{"formula": "DyAgPb", "sg": "No. 186", "xc": "DFT-r2SCAN", "remark": "4f levels left out", "energy above hull (E_hull) [meV per atom]": 0.0, "density of states at the Fermi level [per eV per atom]": 0.13, "bare electronic specific heat coefficient γ [mJ/(mol K²)]": 0.90, "theoretical density [g/cm3]": 10.75, "DFT+SOC formation energy [eV/atom]": -0.521}
{"formula": "NiCu2GeP4", "sg": "P1", "xc": "PET-MAD, harmonic, at constant volume, on a structure that the potential relaxed and DFT didn't", "MLIP harmonic C_V(298 K) [J/(mol K)]": 176.8}
{"formula": "MnTe2O5", "sg": "Pbcn", "xc": "r2SCAN+U", "S_vib at 50 K [J/(mol K)]": 20.8, "S_vib at 100 K [J/(mol K)]": 62.4, "S_vib at 200 K [J/(mol K)]": 137.6, "S_vib at 298 K [J/(mol K)]": 196.8, "S_vib at 600 K [J/(mol K)]": 319.2, "S_vib at 1000 K [J/(mol K)]": 416.8}
{"formula": "LaTi3O7", "sg": "No. 11", "xc": "r2SCAN+U", "molar heat capacity at constant volume at 50 K [J/(mol K)]": 26, "molar heat capacity at constant volume at 100 K [J/(mol K)]": 79, "molar heat capacity at constant volume at 200 K [J/(mol K)]": 165, "molar heat capacity at constant volume at 298 K [J/(mol K)]": 210, "molar heat capacity at constant volume at 600 K [J/(mol K)]": 255, "molar heat capacity at constant volume at 1000 K [J/(mol K)]": 267}
{"formula": "Cs3B6H12S4Br", "sg": "No. 186", "xc": "DFT-r2SCAN", "S_vib at 50 K [J/(mol K)]": 94, "S_vib at 100 K [J/(mol K)]": 195, "S_vib at 200 K [J/(mol K)]": 343, "S_vib at 298 K [J/(mol K)]": 460, "S_vib at 600 K [J/(mol K)]": 741, "S_vib at 1000 K [J/(mol K)]": 1004}
{"formula": "Hf2VS6", "sg": "No. 148", "case": "at a pressure of 2 GPa", "xc": "PBEsol+DMFT", "Sommerfeld parameter γ [mJ/(mol K²)]": 38.799}
{"formula": "Ag3In with aluminum occupying 2 out of 5 indium sites", "xc": "DFT-r2SCAN", "reaction volume change ΔV/V_0 (elements → compound) [%]": -4.45, "formation enthalpy ΔH_f [eV/atom]": -0.0283, "energy relative to competing phases [eV/atom]": 0.0039}
{"formula": "CdGePAs", "sg": "No. 24", "xc": "PET-OMAD-S (machine-learned potential)", "min. optical phonon freq. at Γ (imag. as negative) [cm⁻¹]": 45.45, "orientation-averaged linear thermal expansion coefficient α_L(300 K) [×10⁻⁶ K⁻¹]": 4.975, "Grüneisen γ(300 K)": 0.599, "isobaric heat capacity at room temperature [J/(mol K)]": 92.16, "298.15 K entropy [J/(mol K)]": 136.64}